Ba₃Pb₂Pa₂O₁₂ (P4/mmm, #123) was studied in r²SCAN, where its cell volume (Z = 1) equals 321.3 Å³ and its volume per atom equals 16.91 Å³.

Within PBEsol, YScTa₂O₈ (P2, #3) is found to have a volume of the conventional unit cell of 144.4 Å³, a number of atoms in the cell of 12 and a volume per atom of 12.04 Å³.

Within r2SCAN+rVV10, Al₄(P₂S₆)₃ (C2, #5) is found to have a unit cell volume (56 atoms) of 1147 Å³.

Within Stillinger-Weber (force field), CdHgSSe (Pmm2, #25) is found to have a unit-cell volume of 105.6 Å³, a number of atoms in the cell of 4 and a volume per atom of 26.41 Å³.

Within r2SCAN+rVV10, Tl₂Ag₂TiSe₄ (C222, #21) is found to have a conventional cell volume of 483.8 Å³ and a number of atoms in the cell of 18.

Within PBE, PdPtSe₂ (P3̄m1, #164) is found to have a volume of the unit cell (Z = 1) of 76.68 Å³.

Within r²SCAN, MgCu₂Se₂ (R3̄m, #166) is found to have a volume of the unit cell (hexagonal axes, Z = 3) of 269.5 Å³.

Within r²SCAN, stannite Cu2HgGeS4 (I-42m) is found to have a cell volume (16 atoms) of 318.3 Å³ and a volume per atom of 19.89 Å³.